Computed values

Q: What does PBEsol give for fluorite-type LuH₂ (Fm3̄m)?
A: The cell volume V (Z = 4) is 122.3 Å³ and the volume per atom is 10.19 Å³.

Q: What does PBEsol give for In₂Mn₆N (P4/mmm)?
A: The cell volume V is 110.7 Å³, the number of atoms in the cell is 9 and the volume per atom is 12.30 Å³.

Task: estimate the LDA result for β-Ge₃N₄ (P6₃/m).
Answer: cell volume V (Z = 2) 174.4 Å³

Q: What does PET-OMat-S (machine-learned potential) give for VLiSe₂ (R3̄m)?
A: The cell volume V (hexagonal axes) is 223.6 Å³ and the number of atoms in the cell is 12.

Q: What does r2SCAN give for SnPdSc (P6̄2m)?
A: The cell volume V is 174.9 Å³, the number of formula units Z is 3 and the volume per atom is 19.43 Å³.

Q: What does HSEsol give for GaAuNb (P6̄m2)?
A: The cell volume V (Z = 1) is 48.78 Å³ and the volume per atom is 16.26 Å³.

Task: estimate the r2SCAN+U result for OsCuBa₂O₆ (I4/mmm).
Answer: cell volume V (20 atoms) 266.2 Å³

Q: What does PBE give for LiMnAs (P4/nmm)?
A: The cell volume V (Z = 2) is 98.46 Å³ and the volume per atom is 16.41 Å³.

Q: What does PBEsol give for WGe₂ (I4/mmm)?
A: The cell volume V (6 atoms) is 89.61 Å³.

Task: estimate the r2SCAN+rVV10 result for Be₆Li₂K₃F₁₇ (R3̄).
Answer: cell volume V (hexagonal axes) 1110 Å³ and number of atoms in the cell 84

Task: estimate the HSEsol result for MoRu₂TiN₄ (P3m1).
Answer: cell volume V 77.40 Å³ and number of atoms in the cell 8

Task: estimate the LDA+U result for Fe₂YSi₂ (I4/mmm).
Answer: cell volume V 142.0 Å³, number of atoms in the cell 10 and volume per atom 14.20 Å³

Task: estimate the BEEF-vdW result for AlRu₅W₄ (P4/mmm).
Answer: cell volume V (Z = 1) 148.0 Å³

Task: estimate the r2SCAN result for Cd₂Ag₄Si₂Se₇S (Pm).
Answer: cell volume V (16 atoms) 403.8 Å³

Task: estimate the PBEsol result for Cu2OCl2 (Fddd).
Answer: cell volume V (40 atoms) 703.5 Å³

Task: estimate the WC result for Au₃As (Pm3̄m).
Answer: cell volume V 116.9 Å³, number of atoms in the cell 4 and volume per atom 29.21 Å³